Calculations on Cu1 In1 Mg1 Pd1 (F-43m) with r2SCAN yield an optical dielectric constant (real part, 633 nm) of -6.6 and an ε″(633 nm) of 2.3.

Calculations on Al4 Au3 In1 Y2 (P-4m2) with r2SCAN yield an optical dielectric constant (real part, 633 nm) of 2.0 and an ε″(633 nm) of 15.

With r2SCAN+rVV10, we obtain for Al1 C1 Mg1 (R-3m) an optical dielectric constant (real part, 633 nm) of 2.8 and an ε″(633 nm) of 5.8.

Calculations on Au2 In1 Sr1 Zn2 (P-3m1) with r2SCAN yield an optical dielectric constant (real part, 633 nm) of -5.5 and an ε″(633 nm) of 19.

Calculations on Ca1 Ga6 Sc5 (C2/m) with r2SCAN yield an optical dielectric constant (real part, 633 nm) of 3.2 and an ε″(633 nm) of 23.

With r2SCAN, we obtain for Ir1 Rh2 Zn5 (I4/mmm) an optical dielectric constant (real part, 633 nm) of -3.2 and an ε″(633 nm) of 21.

With r2SCAN, we obtain for Ga4 Rh5 Sr2 (Fmmm) an optical dielectric constant (real part, 633 nm) of -2.9 and an ε″(633 nm) of 12.

With r2SCAN, we obtain for Pt6AuSn (P4/mmm) an optical dielectric constant (real part, 633 nm) of -7.3 and an ε″(633 nm) of 27.